Calculated properties

MgInSn (space group P2/m, #10) / r²SCAN / Mg-site V$_{zz}$: 0.68 ×10²¹ V/m² / Mg quadrupolar asymmetry parameter η$_Q$: 0.51 / modulus of the magnesium nuclear quadrupole coupling e²Qq/h: 3.27 MHz / highest nuclear quadrupole resonance frequency of magnesium: 0.937 MHz / In-site V$_{zz}$: 3.37 ×10²¹ V/m² / In quadrupolar asymmetry parameter η$_Q$: 0.63
Pr$_2$Hf$_2$O$_5$S$_2$ (space group I4/mmm, #139) / r²SCAN / Hf-site V$_{zz}$: 12.6 ×10²¹ V/m² / Hf quadrupolar asymmetry parameter η$_Q$: 0.00 / modulus of the hafnium nuclear quadrupole coupling e²Qq/h: 1030 MHz / highest nuclear quadrupole resonance frequency of hafnium: 221 MHz
AgCoRuF$_6$ (space group P$\bar{3}$1c, #163) / r²SCAN+U / Ru-site V$_{zz}$: 17.9 ×10²¹ V/m² / Ru quadrupolar asymmetry parameter η$_Q$: 0.00 / modulus of the ruthenium nuclear quadrupole coupling e²Qq/h: 199 MHz / highest nuclear quadrupole resonance frequency of ruthenium: 59.7 MHz / F-site V$_{zz}$: -9.83 ×10²¹ V/m² / F quadrupolar asymmetry parameter η$_Q$: 1
Ca$_2$Nb$_3$Ge$_4$ (space group P2$_1$/c, #14) / r²SCAN / Ca-site V$_{zz}$: 1.45 ×10²¹ V/m² / Ca quadrupolar asymmetry parameter η$_Q$: 0.68 / modulus of the calcium nuclear quadrupole coupling e²Qq/h: 1.43 MHz / highest nuclear quadrupole resonance frequency of calcium: 0.291 MHz
CaCrP4O12 (space group C2/c) / r²SCAN+U / Ca-site V$_{zz}$: 1.26 ×10²¹ V/m² / Ca quadrupolar asymmetry parameter η$_Q$: 0.29 / modulus of the calcium nuclear quadrupole coupling e²Qq/h: 1.24 MHz / highest nuclear quadrupole resonance frequency of calcium: 0.263 MHz / Cr-site V$_{zz}$: -6.28 ×10²¹ V/m² / Cr quadrupolar asymmetry parameter η$_Q$: 0.07
RbAg₂IrCl₈ (space group P1̄) / r²SCAN+rVV10 / Rb-site V$_{zz}$: -2.89 ×10²¹ V/m² / Rb quadrupolar asymmetry parameter η$_Q$: 0.36 / modulus of the rubidium nuclear quadrupole coupling e²Qq/h: 9.34 MHz / highest nuclear quadrupole resonance frequency of rubidium: 4.77 MHz
Cs$_3$Mn$_2$I$_8$ (space group R$\bar{3}$m, #166) / r²SCAN+U+rVV10 / Mn-site V$_{zz}$: -2.57 ×10²¹ V/m² / Mn quadrupolar asymmetry parameter η$_Q$: 0.00 / modulus of the manganese nuclear quadrupole coupling e²Qq/h: 20.5 MHz / highest nuclear quadrupole resonance frequency of manganese: 6.15 MHz
La$_2$Ni$_4$Ga$_5$ (space group Fmmm, #69) / r²SCAN / La-site V$_{zz}$: 10.0 ×10²¹ V/m² / La quadrupolar asymmetry parameter η$_Q$: 0.23 / modulus of the lanthanum nuclear quadrupole coupling e²Qq/h: 49.8 MHz / highest nuclear quadrupole resonance frequency of lanthanum: 10.6 MHz / Ni-site V$_{zz}$: -2.08 ×10²¹ V/m² / Ni quadrupolar asymmetry parameter η$_Q$: 0.26
YIr$_2$GaSi (space group P4/nmm, #129) / r²SCAN / Y-site V$_{zz}$: 4.56 ×10²¹ V/m² / Y quadrupolar asymmetry parameter η$_Q$: 0.00 / Ga-site V$_{zz}$: -3.28 ×10²¹ V/m² / Ga quadrupolar asymmetry parameter η$_Q$: 0.00 / modulus of the gallium nuclear quadrupole coupling e²Qq/h: 13.6 MHz / highest nuclear quadrupole resonance frequency of gallium: 6.78 MHz
CoFeP$_4$O$_{12}$ (space group C2/c, #15) / r²SCAN+U / Co-site V$_{zz}$: 8.79 ×10²¹ V/m² / Co quadrupolar asymmetry parameter η$_Q$: 0.98 / modulus of the cobalt nuclear quadrupole coupling e²Qq/h: 89.2 MHz / highest nuclear quadrupole resonance frequency of cobalt: 17.1 MHz / Fe-site V$_{zz}$: 19.6 ×10²¹ V/m² / Fe quadrupolar asymmetry parameter η$_Q$: 0.26
zinc gallium telluride (space group I$\bar{4}$2m, #121) / r²SCAN+rVV10 / Zn-site V$_{zz}$: -0.22 ×10²¹ V/m² / Zn quadrupolar asymmetry parameter η$_Q$: 0.00 / modulus of the zinc nuclear quadrupole coupling e²Qq/h: 0.640 MHz / highest nuclear quadrupole resonance frequency of zinc: 0.192 MHz / Ga-site V$_{zz}$: -0.182 ×10²¹ V/m² / Ga quadrupolar asymmetry parameter η$_Q$: 0.00
Ti$_4$SiN$_3$ (space group P6$_3$/mmc, #194) / r²SCAN / Si-site V$_{zz}$: -7.90 ×10²¹ V/m² / Si quadrupolar asymmetry parameter η$_Q$: 0.00
KCu$_2$VS$_4$ (space group Ama2, #40) / r²SCAN / K-site V$_{zz}$: -0.72 ×10²¹ V/m² / K quadrupolar asymmetry parameter η$_Q$: 0.05 / modulus of the potassium nuclear quadrupole coupling e²Qq/h: 1.05 MHz / highest nuclear quadrupole resonance frequency of potassium: 0.523 MHz / V-site V$_{zz}$: -0.55 ×10²¹ V/m² / V quadrupolar asymmetry parameter η$_Q$: 0.50
Y$_2$PdPtGa$_4$ (space group Amm2, #38) / r²SCAN / Pd-site V$_{zz}$: 4.41 ×10²¹ V/m² / Pd quadrupolar asymmetry parameter η$_Q$: 0.59 / modulus of the palladium nuclear quadrupole coupling e²Qq/h: 70.3 MHz / highest nuclear quadrupole resonance frequency of palladium: 19.9 MHz
La$_4$NiSn$_3$ (space group Pmm2, #25) / r²SCAN / Ni-site V$_{zz}$: -3.61 ×10²¹ V/m² / Ni quadrupolar asymmetry parameter η$_Q$: 0.01 / modulus of the nickel nuclear quadrupole coupling e²Qq/h: 14.1 MHz / highest nuclear quadrupole resonance frequency of nickel: 7.07 MHz
NdIrSi (space group P2$_1$3, #198) / r²SCAN / Si-site V$_{zz}$: 4.22 ×10²¹ V/m² / Si quadrupolar asymmetry parameter η$_Q$: 0.00
CaScZrIr$_2$ (space group I$\bar{4}$m2, #119) / r²SCAN / Ca-site V$_{zz}$: 1.11 ×10²¹ V/m² / Ca quadrupolar asymmetry parameter η$_Q$: 0.00 / modulus of the calcium nuclear quadrupole coupling e²Qq/h: 1.09 MHz / highest nuclear quadrupole resonance frequency of calcium: 0.235 MHz / Sc-site V$_{zz}$: 2.23 ×10²¹ V/m² / Sc quadrupolar asymmetry parameter η$_Q$: 0.00
Ti$_6$TaFe$_5$ (space group Immm, #71) / r²SCAN / Ta-site V$_{zz}$: 3.98 ×10²¹ V/m² / Ta quadrupolar asymmetry parameter η$_Q$: 0.87 / modulus of the tantalum nuclear quadrupole coupling e²Qq/h: 305 MHz / highest nuclear quadrupole resonance frequency of tantalum: 60.2 MHz
Ac2PuN4 (space group I4/mmm) / r²SCAN / Ac-site V$_{zz}$: -19.8 ×10²¹ V/m² / Ac quadrupolar asymmetry parameter η$_Q$: 0.00
lithium borohydride monoammoniate (space group Pnma, #62) / r²SCAN+rVV10 / Li-site V$_{zz}$: -0.20 ×10²¹ V/m² / Li quadrupolar asymmetry parameter η$_Q$: 0.04 / modulus of the lithium nuclear quadrupole coupling e²Qq/h: 0.196 MHz / highest nuclear quadrupole resonance frequency of lithium: 0.098 MHz / B-site V$_{zz}$: 0.177 ×10²¹ V/m² / B quadrupolar asymmetry parameter η$_Q$: 0.58
Pt$_{12}$In$_3$Ge (space group P4/mmm, #123) / r²SCAN / Ge-site V$_{zz}$: -1.02 ×10²¹ V/m² / Ge quadrupolar asymmetry parameter η$_Q$: 0.00 / modulus of the germanium nuclear quadrupole coupling e²Qq/h: 4.86 MHz / highest nuclear quadrupole resonance frequency of germanium: 0.810 MHz
LiCeSbO (space group P4/nmm) / r²SCAN / Li-site V$_{zz}$: -0.06 ×10²¹ V/m² / Li quadrupolar asymmetry parameter η$_Q$: 0.63 / modulus of the lithium nuclear quadrupole coupling e²Qq/h: 0.055 MHz / highest nuclear quadrupole resonance frequency of lithium: 0.029 MHz / Sb-site V$_{zz}$: -18.9 ×10²¹ V/m² / Sb quadrupolar asymmetry parameter η$_Q$: 0.95
CuPd$_4$Se$_8$ (space group F$\bar{4}$3m, #216) / r²SCAN / Cu-site V$_{zz}$: 0.00 ×10²¹ V/m²
Ca$_5$Ge$_2$As$_6$ (space group Pbam, #55) / r²SCAN / Ge-site V$_{zz}$: -4.44 ×10²¹ V/m² / Ge quadrupolar asymmetry parameter η$_Q$: 0.13 / modulus of the germanium nuclear quadrupole coupling e²Qq/h: 21.1 MHz / highest nuclear quadrupole resonance frequency of germanium: 3.50 MHz